## BiZrSbO6 [P-31c]
r²SCAN results
magnitude of the Zr quadrupole coupling constant: 34.5 MHz
highest Zr NQR frequency: 10.4 MHz
V_zz at the Sb nucleus: 3.22 ×10²¹ V/m²
electric field gradient asymmetry η at the antimony nucleus: 0.00
magnitude of the Sb quadrupole coupling constant: 42.3 MHz
highest Sb NQR frequency: 12.7 MHz

## AuSn2Se4 [Cc]
r²SCAN+rVV10 results
plasma frequency: 2.60 eV
rms band velocity at the Fermi level: 5.29 ×10⁵ m/s
figure of merit ρ_0λ: 38.5 ×10⁻¹⁶ Ω m²
smallest principal plasma frequency: 2.27 eV
largest intraband plasma frequency: 2.76 eV
ρ × λ (best axis): 34.7 ×10⁻¹⁶ Ω m²

## AuAgIn2O4 [P-6m2], at 4 GPa
HSE06 results
minimum optical phonon frequency ω_min at the Γ point (imaginary modes negative): 28.58 cm^-1

## NdZnB5O10 [P21/c]
r²SCAN shifted to the HSE06 gap results
remark: 4f levels left out
direct optical absorption onset E_onset at 1 μm⁻¹: 7.65 eV
calculated energy difference ΔE (absorption onset minus band gap): 0.44 eV
direct optical absorption onset E_onset at 10 μm⁻¹: 8.05 eV
α_direct at λ = 589 nm: 0.00 per μm
photovoltaic efficiency limit of a 0.5 μm film from direct optical transitions: 0.0 %